Formula	Space group	System	Method	Cleavage energy [J/m²]
triclinic HgTeCl	P-1, no. 2	nanosheet, 4 layers	r2SCAN+D3(BJ)+SOC	0.40